DFT results

- Bi1 Li1 S4 U1 (Imma, No. 74): r2SCAN+rVV10 V<sub>zz</sub> at the Li nucleus 0.00 ×10²¹ V/m², V<sub>zz</sub> at the Bi nucleus -9.39 ×10²¹ V/m², EFG asymmetry (Bi) 0.66, magnitude of C<sub>Q</sub>(Bi) 95.8 MHz, frequency of the uppermost Bi NQR line 15.4 MHz
- Cd1 Mg1 S1 Se1 (P3m1, No. 156): DFT-r2SCAN (remark: signs depend on the cell's orientation) SHG tensor component d<sub>33</sub> -9.53 pm/V, SHG tensor component d<sub>22</sub> -5.83 pm/V, SHG tensor component d<sub>31</sub> 1.23 pm/V